Calculated properties

monoclinic RhCuS₄ [P2₁/c, No. 14]
functional: DFT (r2SCAN)
M_tot: 0.00 μB per formula unit

orthorhombic FeMnSi₈ [Cmmm, No. 65]
functional: DFT (r2SCAN)
remark: doubtful; another spin order may be lower
total spin moment per formula unit: 1.63 μB

MnNi2 [P4/mmm]
functional: DFT (r2SCAN)
magnetic moment per formula unit: 2.90 μB

monoclinic Y₂C₃N₆ [C2/m, No. 12]
functional: r2SCANh
magnetic moment: 0.00 μB per formula unit

Ni3CdB2 [C2/m]
functional: DFT (r2SCAN)
M_tot: 0.00 μB per formula unit

hexagonal AuScSi [P6̄m2, No. 187]
functional: r2SCAN+rVV10
magnetic moment per formula unit: 0.00 μB

orthorhombic Fe₄Co₂TeSe₅ [Pmm2, No. 25]
functional: DFT (r2SCAN)
net moment: 0.00 μB/formula unit

cubic AlZnNd₂ [Fm3̄m, No. 225]
functional: DFT (r2SCAN)
remark: 4f moments left out
net magnetic moment per f.u.: 0.00 μB

cubic Ni₂SiO₄ [Fd3̄m, No. 227]
functional: vdW-DF2
remark: in its own antiferromagnetic order
total spin moment per formula unit: 0.00 μB

NaZn13-type Cu₁₃Ba
functional: r2SCAN+rVV10
total magnetic moment per formula unit: 0.00 μB

cubic MoFePb₂O₆ [Fm3̄m, No. 225]
functional: DFT (r2SCAN)
total magnetic moment: 4.0 μB/formula unit

cubic Fe₄InAuSe₈ [F4̄3m, No. 216]
functional: DFT (PBEsol)
remark: another spin order may be lower
total magnetic moment: 3.97 μB per formula unit

hexagonal MnYO₃ [P6₃cm, No. 185]
functional: DFT (r2SCAN)
remark: the magnetic order is undecided
magnetic moment: 1.33 μB/formula unit

hexagonal Ga₅NiSr₂Si [P6₃/mmc, No. 194]
functional: DFT (r2SCAN)
total spin moment: 0.00 μB/formula unit

cubic ZrSb₃ [Im3̄m, No. 229]
functional: r2SCAN+rVV10
net moment: 0.00 μB/formula unit

orthorhombic AcLuS₃ [Cmcm, No. 63]
functional: DFT (r2SCAN)
net magnetic moment per f.u.: 0.00 μB

rhombohedral InLuSe₂ [R3̄m, No. 166]
functional: r2SCAN+rVV10
net magnetic moment: 0.00 μB/formula unit

rhombohedral Ag₄Sr₃I [R3̄m, No. 166]
functional: r2SCAN+rVV10
total magnetic moment: 0.00 μB per formula unit

VPd14Al [P4/mmm]
functional: DFT (r2SCAN)
magnetic moment: 0.94 μB per formula unit

tetragonal VCrFeO₆ [P4₂nm, No. 102]
functional: DFT (r2SCAN)
remark: another spin order may be lower
M_tot: 3.00 μB per formula unit

BaLa2O2F4 [P-3m1]
functional: r2SCAN+rVV10
total spin moment: 0.00 μB per formula unit

triclinic CuSeO₄ [P1̄, No. 2]
functional: r2SCAN+U
magnetic moment per formula unit: 0.00 μB

monoclinic VIn₂MgLi₂O₆ [C2/m, No. 12]
functional: r2SCAN+U
net moment: 0.00 μB/formula unit

trigonal Pt₉NiMn₂ [P3̄m1, No. 164]
functional: hybrid DFT (HSE06)
remark: another spin order may be lower
total spin moment: 12.32 μB per formula unit

orthorhombic InBa₆Si₂ [Immm, No. 71]
functional: DFT (r2SCAN)
net magnetic moment: 0.00 μB/formula unit

monoclinic BeCu₂SiSeS₃ [Pc, No. 7]
functional: hybrid DFT (HSE06)
total spin moment per formula unit: 0.00 μB

monoclinic Mn₃Li₂SbO₈ [C2/m, No. 12]
functional: r2SCAN+U
total spin moment: 4.00 μB per formula unit

Cs5In(CN2)3 [P1]
functional: DFT (r2SCAN)
total spin moment per formula unit: 0.00 μB

trigonal LuTlTe₂ [P3̄m1, No. 164]
functional: r2SCAN+rVV10
total magnetic moment: 0.00 μB/formula unit

tetragonal SnMnTl₂Te₄ [I4̄2m, No. 121]
functional: SOGGA
total magnetic moment: 0.00 μB per formula unit

cubic Ni₃SiC [Pm3̄m, No. 221]
functional: DFT (r2SCAN)
net magnetic moment per f.u.: 0.00 μB

tetragonal MoNaH₅ [P4/nmm, No. 129]
functional: DFT (PBE)
net moment: 0.00 μB/formula unit